First-principles data

Within r2SCAN meta-GGA, the yttrium magnesium sulfide YMg2S3 [P-3m1] is found to have a dNN(Mg–S) of 2.60 Å and a dNN(Y–S) of 2.77 Å.
Er2Ru2O7 pyrochlore was studied in r2SCAN meta-GGA, where its dNN(Ru–O) equals 1.99 Å and its dNN(Er–O) equals 2.18 Å.
ZrNiPtIn [F-43m] was studied in r2SCAN meta-GGA, where its dNN(Ni–In) equals 2.80 Å, its dNN(Zr–Ni) equals 2.80 Å and its dNN(Zr–Pt) equals 2.80 Å.
Within r2SCAN meta-GGA, the barium palladium uranium oxide Ba2PdUO6 [C2/m] is found to have a dNN(U–O) of 1.99 Å, a dNN(Pd–O) of 2.02 Å and a dNN(Ba–O) of 2.63 Å.
the Y-Pt-Zn compound Y2Pt3Zn5 [Cmc21] was studied in r2SCAN meta-GGA, where its dNN(Pt–Zn) equals 2.53 Å, its nearest-neighbour Zn–Zn distance equals 2.57 Å and its dNN(Y–Pt) equals 2.80 Å.
Within r²SCAN+U, the strontium titanium niobium oxide Sr2TiNbO6 [P4/mmm] is found to have a dNN(Ti–O) of 1.97 Å, a dNN(Nb–O) of 1.99 Å and a dNN(Sr–O) of 2.73 Å.
Within r²SCAN+U, the copper zinc fluoride Cu3ZnF8 [Cm] is found to have a dNN(Cu–F) of 1.84 Å and a dNN(Zn–F) of 1.89 Å.
AuBi [Cmcm] was studied in r2SCAN meta-GGA, where its nearest-neighbour Au–Au distance equals 2.91 Å and its dNN(Au–Bi) equals 2.92 Å.
Within r²SCAN+rVV10, Rb2VBrCl6 [C2] is found to have a dNN(V–Cl) of 2.31 Å, a dNN(Br–Cl) of 2.42 Å and a dNN(Rb–Cl) of 3.29 Å.
Within r²SCAN+rVV10, BiZr2Se6 [C2/m] is found to have a dNN(Zr–Se) of 2.68 Å and a dNN(Bi–Se) of 2.88 Å.
Within r2SCAN meta-GGA, the rubidium magnesium tin fluoride Rb2MgSnF6 [Fm-3m] is found to have a dNN(Mg–F) of 2.00 Å, a dNN(Sn–F) of 2.36 Å and a dNN(Rb–F) of 3.09 Å.
Within r2SCAN meta-GGA, the silver gold fluoride Ag5AuF8 [I-4] is found to have a dNN(Au–F) of 1.96 Å and a dNN(Ag–F) of 2.31 Å.
Within r2SCAN meta-GGA, the Pd-Cu-In compound Pd7Cu4In [P-1] is found to have a dNN(Pd–Cu) of 2.60 Å, a nearest-neighbour Pd–Pd distance of 2.66 Å and a dNN(Pd–In) of 2.70 Å.
the lanthanum rhodium silicide LaRh2Si [Cmcm] was studied in r2SCAN meta-GGA, where its dNN(Rh–Si) equals 2.37 Å and its dNN(La–Rh) equals 3.02 Å.
Within r2SCAN meta-GGA, the Pd-Pt-Ga compound Pd6PtGa [P4/mmm] is found to have a dNN(Pd–Ga) of 2.71 Å, a nearest-neighbour Pd–Pd distance of 2.71 Å and a dNN(Pd–Pt) of 2.77 Å.
NaCoBr3 [Ama2] was studied in r²SCAN+U+rVV10, where its dNN(Co–Br) equals 2.37 Å and its dNN(Na–Br) equals 2.87 Å.